Zn2IrMn (I4/mmm)
functional: DFT (PBEsol)
EPC constant λ for minority-spin electrons: 0.73
electron–phonon transport coupling constant λtr for minority-spin carriers: 0.75

SnPd5P (P4/mmm)
functional: r2SCAN meta-GGA
λep: 0.36
Σλ_ν/λ for the three lowest phonon branches (ν = 1–3): 39 %
SC transition temperature (Tc): 0.00 K
anisotropic Tc: 0.18 K
phonon-enhanced Sommerfeld coefficient: 9.8 mJ/(K² mol of formula units)
density of states at the Fermi level for both spins: 0.43 per eV per atom